DFT results

Crystal  Symmetry  System  Functional  Result
scandium rhodium boride (Sc3Rh5B2)  P4/mbm  -  r2SCAN  average QTAIM charge of Sc 1.61 e; average QTAIM charge of Rh -0.93 e; average QTAIM charge of B -0.10 e
LaYMn4Ge4  P4/mmm  -  r2SCAN  DOS(E_F) 0.48 per eV per atom
Cu3FeSe2S2  P-42m  2 + 2 superlattice  PBEsol  bulk elastic modulus 39 GPa
barium manganite (BaMnO3)  P6_3mc  on the r2SCAN+U structure  r2SCAN+U with independent particles and HSE06's gap, where absorption reaches 1 per μm  calculated opt. band gap 4.23 eV